Simulation summary

compound, space group, theory, reflectivity at 450 nm [%], reflectivity at 550 nm [%], reflectivity at 633 nm [%], reflectivity at 650 nm [%]
BaPdPt2, R-3m, DFT (r2SCAN), 52, 57, 57, 56